Calculated properties

| Formula | Symmetry | Functional | Result |
|---|---|---|---|
| orthorhombic Zn3MgO4 | Cmcm | r2SCAN+rVV10 | cell volume (32 atoms) 391.3 Å³; volume per atom 12.23 Å³ |
| orthorhombic Pt3Ag2La | Cmmm | r²SCAN | cell volume (12 atoms) 234.9 Å³ |
| monoclinic SnIn4Mn11 | P2/m | GGA-PBE | volume of the unit cell (Z = 1) 253.4 Å³ |
| SrRhSn | P4/nmm | r²SCAN | unit-cell volume 155.0 Å³; number of formula units Z 2; volume per atom 25.84 Å³ |
| hexagonal niobium(IV) sulfide | P63/mmc | DFT-LDA | cell volume (6 atoms) 106.9 Å³; volume per atom 17.81 Å³ |
| orthorhombic InIr2Sr6 | Immm | r²SCAN | volume of the conventional unit cell (36 atoms) 1227 Å³ |
| Pd3SeS3Cl2 | Cm | r2SCAN+rVV10 | unit cell volume (Z = 2) 369.4 Å³ |
| cubic Sn3As4 | P-43m | GGA-PBE | unit-cell volume 202.0 Å³; number of formula units Z 1 |